Computed values

CrMn2Zn [P4/mmm]; r2SCAN; reflectance trough wavelength 460 nm; R at the reflectance dip 39 %